Computed values

Co4MnS8 in C2/m, monoclinic by r2SCAN (remark: without LO-TO splitting) => highest optical phonon frequency at Γ 369 1/cm
2H-MoSSe, atomically thin sheet, N = 2 layers by LDA => cleavage energy Ecl 0.35 J/m²
La2MgTe5Zn in Cmc21, orthorhombic, Zn vacancy (VZn), at the chemical potential limit most favorable to the defect by r²SCAN+rVV10 with HSE06 band edges (remark: further charges may be stable) => formation energy at the VBM for charge state +2 1.20 eV, formation energy at the VBM for charge state 0 1.28 eV, formation energy at the VBM for charge state -1 1.95 eV, formation energy at the VBM for charge state -2 2.26 eV
Li2SnN2 in P-3m1, (0001) surface by r2SCAN => surface ionization potential (IP) 2.91 eV
MgCd2ZnTe4 in I-4, Al on Mg's site by HSE06 => charge-state transition level (+1/0) referenced to the VBM 2.12 eV, charge-state transition level (+1/0) under the CBM 0.02 eV
Ca2HgI2O2 in C2/m, monoclinic, in the unit cell of Ca2HgO2Br2 by MS2 => hole effective mass (harmonic mean over directions) 0.528 m₀
In7Te10 in R32, P on Te's site by r²SCAN+rVV10, against HSE06's band edges => donor ionization energy 0.51 eV, acceptor charge transition level referenced to the VBM 1.21 eV, distance of the deepest charge transition level from the closer band edge 0.51 eV
As3Be2Ge2P in C2, monoclinic by r2SCAN => formation energy from the elements -0.27 eV atom⁻¹